C10H10N6O (space group C2/c) by r²SCAN+rVV10 shifted to the HSE06 gap → n (λ = 589 nm, E at 28° to c) 1.55, RI at 589 nm (along b) 1.86, index of refraction at 589 nm along a principal axis tilted 18° from a 2.08
monoclinic Ba2 Np1 O6 Zr1 (space group C2/m) by r²SCAN shifted to the HSE06 gap → 589 nm index of refraction with vibration direction approximately normal to (100) 2.04, RI at 589 nm (vibration direction 3° from b) 2.04, real part of the refractive index for E ∥ c at 589 nm 2.05
orthorhombic K1 O6 Sb1 W1 (space group Ima2) by r²SCAN shifted to the HSE06 gap → refractive index for 589 nm light polarised parallel to the a-axis 1.94, RI at 589 nm (along b) 1.98, real part of the refractive index for E ∥ c at 589 nm 1.95
orthorhombic As1 Ca1 Na1 O4 (space group Pnma) by r²SCAN shifted to the HSE06 gap → refractive index for 589 nm light polarised parallel to the a-axis 1.66, RI at 589 nm (along b) 1.64, real part of the refractive index for E ∥ c at 589 nm 1.67